According to r2SCAN+rVV10, AsTeI (P3m1) has a maximum eigenvalue of the hole effective-mass tensor of 0.95 m_e, an energy separation to the next band at the valence band maximum of 0.73 eV, a minimum interband spacing to the next-higher band over near-edge electron states of 0.32 eV and a minimum splitting between the top two valence bands near the VBM of 0.60 eV.
At the DFT-r2SCAN level, calcium yttrium aluminate (CaYAlO₄) (I4mm) (remark: or more) shows a maximum eigenvalue of the hole effective-mass tensor of 50 m_e.